Compound  Symmetry  Functional  μ_0M_s [T]
Np₂BrF₆  C2/m, No. 12  r2SCAN meta-GGA  0.56